Compound; Space group; Theory; Result
monoclinic Sb3B5As8; Pm, monoclinic; PET-MAD-S 1.6 (machine-learned potential); unit cell volume (16 atoms) 334.6 Å³
cubic Sc2GeS4; Fd-3m, cubic; r²SCAN; unit cell volume (Z = 8) 1258 Å³